At the DFT (r2SCAN) level, Y2Sn (space group Pnma) shows a wavelength (dip in reflectance) of 410 nm and a reflectance (dip in reflectance) of 41 %.

According to DFT (r2SCAN), BaAu3Ga (space group I4mm) has a wavelength (dip in reflectance) of 680 nm and a reflectance (dip in reflectance) of 45 %.

At the DFT (r2SCAN) level, MgZr3Zn4 (space group I4/mmm) shows a wavelength (dip in reflectance) of 460 nm and a reflectance (dip in reflectance) of 51 %.

At the DFT (r2SCAN) level, La2Pd4Ge3Sb (space group P-4m2) shows a wavelength (dip in reflectance) of 420 nm and a reflectance (dip in reflectance) of 34 %.